First-principles data

Ca₂Pt₆Sb in C2/m | r2SCAN meta-GGA | formation energy from the elements -0.76 eV atom⁻¹
CBrN in Imm2 | rVV10 | formation energy from the elements 0.32 eV atom⁻¹; vs experiment: CBrN (Pmmn): formation enthalpy = 33.58 kcal/mol (298 K)
Rb3Na2I5 in Immm | r2SCAN meta-GGA | formation energy from the elements -1.72 eV atom⁻¹
LiTlOs₂O₈ in C2/m | r2SCAN meta-GGA | formation energy from the elements -1.17 eV atom⁻¹
spinel CdSc₂S₄ | r2SCAN meta-GGA | formation energy from the elements -1.82 eV atom⁻¹
Y2Se5 in Cmcm | r2SCAN+rVV10 | formation energy from the elements -1.57 eV atom⁻¹
C₁₈H₁₂MnNO₇ in P1̄ | r2SCAN+rVV10 | formation energy from the elements -0.31 eV atom⁻¹
TaVO₄ in I4₁md | r2SCAN+U | formation energy from the elements -2.96 eV atom⁻¹
YMgGa₂ in P4/mmm | r2SCAN meta-GGA | formation energy from the elements -0.50 eV atom⁻¹
LaPd4Ga8 in I4/mmm | r2SCAN meta-GGA | formation energy from the elements -0.56 eV atom⁻¹
GdPaTe4 in Imm2 | r2SCAN+rVV10 | formation energy from the elements -1.26 eV atom⁻¹
Ba5(AsO4)2(SO4)S in Pm | r2SCAN meta-GGA | formation energy from the elements -2.48 eV atom⁻¹